Simulation summary

formula & space group & method & result \\
\hline
NaSi2N3 & Cmc21 & HSE06+D3 & unit cell volume 246.5 Å³; number of atoms in the cell 24 \\
Nb$_{4}$Si$_{3}$ & Cmcm, orthorhombic & DFT (r2SCAN) & unit cell volume (Z = 4) 446.3 Å³ \\
YCo$_{2}$Si$_{2}$ & I4/mmm, tetragonal & DFT (LDA) & unit cell volume 139.1 Å³; number of formula units Z 2 \\
MgIn$_{2}$Se$_{4}$ & I-4, tetragonal & DFT-PBEsol & unit cell volume (14 atoms) 389.8 Å³ \\
rocksalt LaAs & Fm-3m, cubic & DFT (r2SCAN) & unit cell volume (8 atoms) 238.2 Å³ \\
sillenite Bi$_{12}$TiO$_{20}$ & - & DFT (r2SCAN) & unit cell volume (66 atoms) 1068 Å³; volume per atom 16.18 Å³ \\
GaBNP & C2/m, monoclinic & SevenNet-l3i5+D3(BJ) (machine-learned potential) & unit cell volume (Z = 4) 201.8 Å³ \\
inverse Heusler Fe$_{2}$CoGe & - & DFT (r2SCAN) & unit cell volume (Z = 4) 184.4 Å³ \\
Ag$_{2}$CdSnSTe$_{3}$ & Cm, monoclinic & DFT (r2SCAN) & unit cell volume (Z = 2) 501.0 Å³ \\
ScMoO$_{2}$ & C2/c, monoclinic & r2SCAN+U & unit cell volume 223.7 Å³; number of formula units Z 4; volume per atom 13.98 Å³ \\
CaTi$_{2}$Ga$_{4}$ & I4/mmm, tetragonal & DFT-PBE & unit cell volume 253.4 Å³; number of formula units Z 2 \\
Y$_{2}$ZrO$_{5}$ & Pnma, orthorhombic & DFT (r2SCAN) & unit cell volume (32 atoms) 456.0 Å³; volume per atom 14.25 Å³ \\